Calculated properties

crystal; space group; method; result
Li5SSb; No. 123; r²SCANh; volume of the unit cell (Z = 1) 117.0 Å³
ordered Sn1.5Ge0.5C; No. 186; PBEsol; "volume of the unit cell 234.6 Å³; number of atoms in the cell 12"
LiNi2O4; P2/m; r2SCAN; "volume of the unit cell 65.87 Å³; number of atoms in the cell 7"
S3Se3Sn2Ta; No. 8; PBE+D3(BJ); "volume of the unit cell 419.8 Å³; number of atoms in the cell 18; volume per atom 23.32 Å³"
CuLaMgP2; No. 156; r2SCAN; volume of the unit cell (5 atoms) 102.9 Å³
rubidium tantalate; No. 148; r2SCAN; "volume of the unit cell (hexagonal axes) 489.5 Å³; number of atoms in the cell 30"
S5SbTa; No. 63; PBE; volume of the unit cell (Z = 4) 992.1 Å³
Ca2GaPd5Zn2; No. 127; r2SCAN; "volume of the unit cell 341.6 Å³; number of formula units Z 2"